1. La6SiSe2S3 (space group C2/m), (001) surface, ending in S over La and Se: r2SCAN+rVV10 electron work function 3.5 eV
2. tetragonal Fe3B (space group I-4), (100) surface: r2SCAN meta-GGA electron work function 4.3 eV
3. Li4TaO5 (space group I4/m), (110) surface, ending in Li over O: r2SCAN meta-GGA electron work function 6.2 eV
4. BaMg3Ge2 (space group #12), (100) surface, Mg-terminated, with Ge, Mg and Ba beneath: r2SCAN meta-GGA electron work function 3.5 eV
5. Mo2Si (space group I4/mcm), (211) surface: r2SCAN meta-GGA electron work function 4.5 eV
6. VPd5Au2 (space group I4/mmm), (100) surface, 3.9 Å film: HSE06 hybrid DFT electron work function 4.9 eV
7. MgZn2-type ScRe2, (10-11) surface, terminated by half a layer of Re, with ScRe beneath: r2SCAN meta-GGA electron work function 3.5 eV
8. Zr5FeSb3 (space group P63/mcm), (0001) surface, ending in Zr2Fe over Zr3Sb3: r2SCAN meta-GGA electron work function 3.3 eV
9. HfZrTaS6 (space group #8), ultrathin sheet, layer number N = 1: HSE06+D3(BJ) (remark: doubtful) electron work function 5.2 eV
10. GaBiTe2 (space group #166), (10-10) surface, 6.3-Å-thick slab: TASK electron work function 4.0 eV
11. A15 Nb3Os (space group #223), (210) surface: r2SCAN meta-GGA electron work function 4.1 eV
12. Nb5Ge3B (space group #193), (11-22) surface: r2SCAN meta-GGA electron work function 4.3 eV
13. ScPtSi (space group #62), (100) surface, terminated by half a layer of Sc, with PtSi beneath: r2SCAN meta-GGA electron work function 2.6 eV
14. ordered GeTe0.5Se0.5 (space group #6), (100) surface, terminated by half a layer of Te, with Ge beneath: r2SCAN+rVV10 electron work function 5.3 eV
15. GaCrNbO6 (space group #102), (110) surface, terminated by 3 O, with Ga2Cr2Nb2O6 beneath: r2SCAN meta-GGA electron work function 6.3 eV
16. HfTa2P (space group #63), (001) surface, HfP-terminated, with Ta beneath: r2SCAN meta-GGA electron work function 3.7 eV
17. YAlGeTe (space group #164), (0001) surface: r2SCAN meta-GGA electron work function 5.7 eV
18. DyCuSb2 (space group #129), (001) surface, terminated by 2 Sb, with Dy beneath: r2SCAN meta-GGA electron work function 5.1 eV
19. Hf2Co3Al (space group #194), (10-10) surface, 13.0-Å-thick slab: HSE06 hybrid DFT (remark: doubtful: the cells may be in different spin or electronic states, so their differences needn't come from the stated change) electron work function 3.8 eV
20. Mn2Fe3Pd (space group #12), (010) surface, 5.3-Å-thick slab: HSE06 hybrid DFT (remark: doubtful) electron work function 4.0 eV
21. Zr5Si4 (space group #92), (001) surface, Zr-terminated, with Zr and Si beneath: r2SCAN meta-GGA electron work function 3.2 eV
22. GdFe4B (space group #191), (0001) surface, terminated by 3 Fe, with GdB2 beneath: r2SCAN meta-GGA electron work function 4.6 eV
23. TiSSe, sheet: HSE06 hybrid DFT (remark: doubtful) electron work function 5.3 eV
24. ScNi2Si2 (space group #139), (101) surface, terminated by half a layer of Sc, with Ni beneath: r2SCAN meta-GGA electron work function 3.8 eV
25. TaCrB4 (space group #191), (10-13) surface: r2SCAN meta-GGA electron work function 4.6 eV
26. TiRhZn (space group #164), (11-20) surface, 8.7-Å-thick slab: r2SCAN meta-GGA electron work function 4.2 eV
27. Fe6Ga (space group #166), (01-15) surface: r2SCAN meta-GGA electron work function 3.8 eV
28. Ge2Te3 (space group #166), (11-26) surface: r2SCAN+rVV10 electron work function 4.9 eV
29. Ir4Si5 (space group #11), (100) surface, Si-terminated, with IrSi beneath: r2SCAN meta-GGA electron work function 4.6 eV
30. BaZnGa2Si (space group Imm2), (101) surface, ending in half a plane of Ba over Zn: r2SCAN meta-GGA electron work function 2.3 eV
31. Ba12V4O19 (space group #12), (111) surface, O-terminated, with 2 O beneath: r2SCAN meta-GGA electron work function 1.7 eV
32. Zr6RuTe2 (space group #189), (0001) surface, Zr3Ru-terminated, with Zr3Te2 beneath: r2SCAN meta-GGA electron work function 3.6 eV